S on As's site next to interstitial H in CuAu-I ordered InGaAs2 in P-4m2 (an ordered alloy) was studied in HSE, where its binding energy E$_b$ for (S$_\text{As}$–H$_\text{i}$)$^{••}$ from S$_\text{As}^{•}$ + H$_\text{i}^{•}$ (isolated defects minus complex) equals -0.32 eV and its binding energy E$_b$ for (S$_\text{As}$–H$_\text{i}$)$^{×}$ from S$_\text{As}^{•}$ + H$_\text{i}^{•}$ + 2 e⁻ (isolated defects minus complex) equals 0.38 eV.

Within GGA-PBEsol, Sb$_2$AsTe in R$\bar{3}$m, #166 is found to have an a-axis lattice constant of 4.124 angstrom, a unit-cell edge length c of 21.92 angstrom, a ρ$_{calc}$ of 6.885 g/cc and an avg. NN distance r$_{NN}$ of 2.950 angstrom.

Sc$_3$Au$_2$Hg$_3$ in P$\bar{6}$2m, #189 was studied in r²SCAN, where its electronic DOS at the Fermi energy equals 0.70 per eV per atom.

Within r²SCAN, ScMo2O7F in P2/c is found to have a constant-volume specific heat (Cv, 298 K) of 0.549 J/g·K.

Within r²SCAN+rVV10, RbAg$_3$ZrS$_4$ in P$\bar{4}$3m, #215 is found to have a m$_e$* of 0.35 mₑ.

Mg on Si's site next to Ti on Si's site in beta-Si3N4 in P63/m was studied in HSE (remark: the host may rearrange around Mg_Si–Ti_Si(+1)), where its (0/+) donor level above the valence band equals 0.16 eV and its (0/+) donor level below the conduction band equals 5.61 eV.

HfMnAl in Imma, #74 was studied in r²SCAN, where its DOS at the Fermi level (SOC included) equals 0.73 per eV per atom and its atomisation energy per atom including spin-orbit effects equals 4.67 eV/atom.

Within r²SCAN, La$_2$MnCu$_3$Ge$_4$ in P$\bar{4}$m2, #115 is found to have a m(La) of 0.04 Bohr magnetons and a m(Mn) of 3.82 Bohr magnetons.

Co$_4$As$_4$Te$_3$Se in R3, #146 was studied in MACE-MPA-0 (machine-learned potential), where its formation energy equals -0.21 eV/atom.

Within r²SCAN+rVV10, C$_2$H$_7$N$_7$ in Pnma, #62 is found to have a valence-band separation E$_{v1}$ − E$_{v2}$ of 0.00 eV.

Within DFT-LDA, Ti3MnFe2 in P4/mmm is found to have a net magnetic moment μ of 0.01 μB per atom.

CaSc$_2$Te$_4$ in P2/m, #10 was studied in r²SCAN+rVV10, where its square root of the per-axis mean-square displacement (MSD) of Ca at 0 K equals 0.054 angstrom, its square root of the per-axis mean-square displacement (MSD) of Sc at 0 K equals 0.050 angstrom and its square root of the per-axis mean-square displacement (MSD) of Te at 0 K equals 0.040 angstrom.